Ca2NH (R-3m) was studied in diffusion Monte Carlo on cohesion (with LDA's fixed nodes, against r2SCAN), where its correction by diffusion Monte Carlo to the cohesive energy equals -0.15 eV per atom.